compound & symmetry & system & method & result & measured \\
\hline
AgMg$_{2}$InS$_{4}$ & I-42m & (001)-oriented surface, terminated by a half-occupied layer of Mg, with 2 S beneath & r²SCAN & E$_{surf}$ 0.95 J/m² & - \\
La$_{3}$TlC & Pm-3m & - & r²SCAN & CIELAB lightness 76; CIELAB a* (+ red, − green) 2; CIELAB b* (+ yellow, − blue) 4; C* 4 & - \\
Na$_{5}$InGe$_{2}$ & P2$_{1}$/m & - & r²SCAN & number of 5s electrons per indium atom in filled states 1.2; In 5s-band center vs. VBM (occupied states) -5.71 eV; number of 5p electrons per indium atom in filled states 2.2; In 5p-band center vs. VBM (occupied states) -2.52 eV; number of 4s electrons per germanium atom in filled states 1.6; Ge 4s-band center vs. VBM (occupied states) -7.57 eV & - \\
LaPd12 & I4/mmm & - & r²SCAN & real part of the dielectric function at 633 nm -6.2; imaginary dielectric function ε$_{2}$(633 nm) 20 & - \\
SrPb$_{2}$Bi & P4/mmm & +1.6% isotropic strain within the (110) plane & GGA-PBEsol & mean Fermi speed 6.377 10⁵ m/s; E$_{strain}$ 4.069 meV per atom; ⟨σ$_{∥}$⟩ (tension positive) 1.293 GPa & - \\
zinc-blende ZnSe & - & lithium-aluminum pair ($\mathrm{Li_{Zn}}$–$\mathrm{Al_{Zn}}$) & r²SCAN & lowest energy found at a separation of 5.67 Å relative to the nearest-neighbor pair (charge state 0) 0.13 eV & - \\
Ta$_{6}$W$_{5}$Rh & Immm & - & r²SCAN & imaginary part of the interband dielectric function at 0.5 eV 99; imaginary part of the interband dielectric function at 0.75 eV 65; imaginary part of the interband dielectric function at 1 eV 44; imaginary part of the interband dielectric function at 1.25 eV 35; imaginary part of the interband dielectric function at 1.5 eV 34; imaginary part of the interband dielectric function at 2 eV 24 & - \\
Pd6ZnAl & P4/mmm & - & r²SCAN & calculated VBM–CBM gap 0.00 eV & - \\
Nb$_{3}$MoGa & Imma & - & r²SCAN & width of the hyperbolic frequency range 0.00 eV; average imaginary part of the interband relative permittivity (800–2500 nm) 57 & - \\
RbGaBrCl$_{2}$ & P1 & - & PET-OMat-S (machine-learned potential) & ΔE$_{f}$ -1.56 eV/atom & - \\
CoMnO$_{4}$ & C2/c & - & r2SCAN+U & elastic stiffness constant C$_{44}$ 85.2 GPa; elastic stiffness constant C$_{55}$ 87.9 GPa; elastic stiffness constant C$_{66}$ 94.3 GPa; elastic stiffness constant C$_{15}$ 2.2 GPa; elastic stiffness constant C$_{25}$ 0.4 GPa; elastic stiffness constant C$_{35}$ 1.2 GPa & - \\
Li$_{5}$TaO$_{5}$ & C2/m & vacancy on the lithium sublattice ($\mathrm{V_{Li}}$), 2a (0, 0, 0), allowed μ$_{i}$ giving the lowest defect ΔH$_{f}$ & r2SCAN with HSE06 band edges & defect formation energy E^f for a mid-gap Fermi level 0.41 eV & - \\
ordered SrMg$_{0.5}$Zn$_{1.5}$ & Fmmm & - & r²SCAN & ρλ along the worst axis 16.3 ×10⁻¹⁶ Ω m² & - \\
V$_{4}$CrIr$_{5}$ & P4/mmm & - & r²SCAN & absolute local spin moment on Cr including SOC 2.67 μB & - \\
InGeS$_{3}$ & P-31m & sheet, 4-layer & SevenNet-l3i5+D3(BJ) (machine-learned potential) & cleavage energy 0.33 J/m² & - \\
ordered In$_{0.5}$Al$_{1.5}$O$_{3}$ & Pna2$_{1}$ & - & r²SCAN & hydrogenic donor binding energy 45.1 meV; a$_{B}$* of a hydrogen-like donor 12.8 Å; static dielectric constant for point-charge screening 12.4 & - \\
Ca$_{2}$PdIn$_{3}$ & P6$_{3}$/mmc & - & r²SCAN & ω$_{p}$ 4.02 eV; Fermi velocity v$_{F}$ (rms) 6.31 ×10⁵ m/s; ρ$_{0λ}$ product 20.4 ×10⁻¹⁶ Ω m²; ħω_p,min 3.64 eV; largest principal value of ω$_{p}$ 4.20 eV; best-axis ρλ 20.1 ×10⁻¹⁶ Ω m² & - \\
sarcopside Fe3(PO4)2 & P21/c & - & r2SCAN+U and HSE06 & electronic dielectric constant 3.01; ionic part of the relative permittivity 4.22; index of refraction 1.73; n$_{max}$ − n$_{min}$ 0.068; below-gap reflectance 0.072; α$_{e}$ 14.5 Å³ per formula unit & refractive index = 1.728 (sarcopside, at 589 nm, middle principal value, natural mineral) \\
Ba$_{2}$YBiO$_{6}$ & C2/m & - & r²SCAN & electronic dielectric constant 4.36; ionic part of the relative permittivity 18.5; index of refraction 2.09; n$_{max}$ − n$_{min}$ 0.016; below-gap reflectance 0.124; α$_{e}$ 20.0 Å³ per formula unit & - \\
CuS(0001) covered by In(101), coincidence cell 2 & - & - & r2SCAN+rVV10 & smallest cross-interface atomic separation 2.66 Å & - \\
CuAl$_{7}$ & P-1 & - & TM & mean density of states in a window of roughly ±0.2 eV centred on E$_{F}$ 0.353 states/eV per atom & - \\
Si$_{2}$N$_{2}$O(110)–Pd(001) interface & - & - & r2SCAN+rVV10 with HSE06 band edges & electron Schottky barrier 4.44 eV & - \\
TiFeRuSi & F-43m & - & r²SCAN & elastic stiffness constant C$_{11}$ 472 GPa; elastic stiffness constant C$_{12}$ 145 GPa; elastic stiffness constant C$_{44}$ 139 GPa & - \\
AgPuO$_{3}$ & Pnma & - & r2SCAN+U & calculated direct gap E$_{g}$^dir 0.76 eV; calculated band gap in the presence of spin-orbit coupling 0.67 eV & - \\